Experiment gives unstrained CeO2 (cubic, Fm-3m) a refractive index of 2.2 (at 5000 nm). HSE06+BSE gives ceria (cerium dioxide) (under uniaxial strain of +2.4% in the [110] direction) (remark: doubtful) a binding energy of the lowest direct exciton of 0.417 eV, an energy of the lowest bright exciton of 3.191 eV and a refractive index at 589 nm with excitons of 2.744.